DFT results

silver indium tin telluride AgInSnTe₄ (space group I4̄, no. 82), T = 300 K / r2SCAN+rVV10 / a-axis lattice thermal conductivity of a single 100 nm grain: 1.4 W/(m·K) / intragrain lattice thermal conductivity along b for a grain size of 100 nm: 1.4 W/(m·K) / lattice thermal conductivity along the c axis within a single 100 nm grain: 1.2 W/(m·K)
NiAu2F8 (space group P21/c), at 600 K / r2SCAN+U / a-axis lattice thermal conductivity of a single 100 nm grain: 1.3 W/(m·K) / intragrain lattice thermal conductivity along b for a grain size of 100 nm: 0.50 W/(m·K) / lattice thermal conductivity along the c axis within a single 100 nm grain: 1.1 W/(m·K)
magnesium vanadium oxide MgV₄O₁₀ (space group Amm2, no. 38), T = 300 K / r2SCAN+U / a-axis lattice thermal conductivity of a single 100 nm grain: 2.2 W/(m·K) / intragrain lattice thermal conductivity along b for a grain size of 100 nm: 3.6 W/(m·K) / lattice thermal conductivity along the c axis within a single 100 nm grain: 1.5 W/(m·K)
manganese tin oxide MnSn₂O₆ (space group P4₂/mnm, no. 136), T = 600 K / r2SCAN+U / a-axis lattice thermal conductivity of a single 100 nm grain: 8.4 W/(m·K) / intragrain lattice thermal conductivity along b for a grain size of 100 nm: 8.4 W/(m·K) / lattice thermal conductivity along the c axis within a single 100 nm grain: 8.2 W/(m·K)
CdGeN2 (space group Pna21), at 300 K / DFT-r2SCAN / a-axis lattice thermal conductivity of a single 100 nm grain: 6.3 W/(m·K) / intragrain lattice thermal conductivity along b for a grain size of 100 nm: 7.5 W/(m·K) / lattice thermal conductivity along the c axis within a single 100 nm grain: 7.0 W/(m·K)
defect chalcopyrite cadmium selenogallate, T = 300 K / r2SCAN+rVV10 / a-axis lattice thermal conductivity of a single 100 nm grain: 2.4 W/(m·K) / intragrain lattice thermal conductivity along b for a grain size of 100 nm: 2.4 W/(m·K) / lattice thermal conductivity along the c axis within a single 100 nm grain: 2.7 W/(m·K)
barium lanthanum copper sulfide BaLaCuS₃ (space group Pnma, no. 62), T = 600 K / r2SCAN+rVV10 / a-axis lattice thermal conductivity of a single 100 nm grain: 0.76 W/(m·K) / intragrain lattice thermal conductivity along b for a grain size of 100 nm: 1.2 W/(m·K) / lattice thermal conductivity along the c axis within a single 100 nm grain: 0.64 W/(m·K)
BiCrTeO₆ (space group P3̄1c, no. 163), T = 600 K / r2SCAN+U / a-axis lattice thermal conductivity of a single 100 nm grain: 3.1 W/(m·K) / intragrain lattice thermal conductivity along b for a grain size of 100 nm: 3.1 W/(m·K) / lattice thermal conductivity along the c axis within a single 100 nm grain: 2.3 W/(m·K)
magnesium manganese tungsten oxide Mg₂MnWO₆ (space group R3, no. 146), T = 600 K / r2SCAN+U / a-axis lattice thermal conductivity of a single 100 nm grain: 2.5 W/(m·K) / intragrain lattice thermal conductivity along b for a grain size of 100 nm: 2.5 W/(m·K) / lattice thermal conductivity along the c axis within a single 100 nm grain: 2.2 W/(m·K)
CaGa₂O₄ (monocalcium gallate) (space group Pna2₁, no. 33), T = 600 K / DFT-r2SCAN / a-axis lattice thermal conductivity of a single 100 nm grain: 1.3 W/(m·K) / intragrain lattice thermal conductivity along b for a grain size of 100 nm: 1.2 W/(m·K) / lattice thermal conductivity along the c axis within a single 100 nm grain: 1.5 W/(m·K)
CoSnO₃ (cobalt metastannate) (space group R3̄, no. 148), T = 300 K / r2SCAN+U / a-axis lattice thermal conductivity of a single 100 nm grain: 6.3 W/(m·K) / intragrain lattice thermal conductivity along b for a grain size of 100 nm: 6.3 W/(m·K) / lattice thermal conductivity along the c axis within a single 100 nm grain: 5.2 W/(m·K)
Mg₂SeS (space group P4̄m2, no. 115), T = 300 K / DFT-r2SCAN / a-axis lattice thermal conductivity of a single 100 nm grain: 12 W/(m·K) / intragrain lattice thermal conductivity along b for a grain size of 100 nm: 12 W/(m·K) / lattice thermal conductivity along the c axis within a single 100 nm grain: 7.8 W/(m·K)
potassium manganese selenide K₆MnSe₄ (space group P6₃mc, no. 186), T = 300 K / r2SCAN+rVV10 / a-axis lattice thermal conductivity of a single 100 nm grain: 0.77 W/(m·K) / intragrain lattice thermal conductivity along b for a grain size of 100 nm: 0.77 W/(m·K) / lattice thermal conductivity along the c axis within a single 100 nm grain: 0.84 W/(m·K)
zinc cobalt tungsten oxide Zn₂CoWO₆ (space group R3, no. 146), T = 300 K / r2SCAN+U / a-axis lattice thermal conductivity of a single 100 nm grain: 2.1 W/(m·K) / intragrain lattice thermal conductivity along b for a grain size of 100 nm: 2.1 W/(m·K) / lattice thermal conductivity along the c axis within a single 100 nm grain: 1.9 W/(m·K)
MgAlO(PO₄) (space group P2₁/c, no. 14), T = 300 K / DFT-r2SCAN / a-axis lattice thermal conductivity of a single 100 nm grain: 5.2 W/(m·K) / intragrain lattice thermal conductivity along b for a grain size of 100 nm: 5.5 W/(m·K) / lattice thermal conductivity along the c axis within a single 100 nm grain: 6.6 W/(m·K)
trirutile Cr₂TeO₆, T = 600 K / r2SCAN+U / a-axis lattice thermal conductivity of a single 100 nm grain: 11 W/(m·K) / intragrain lattice thermal conductivity along b for a grain size of 100 nm: 11 W/(m·K) / lattice thermal conductivity along the c axis within a single 100 nm grain: 13 W/(m·K)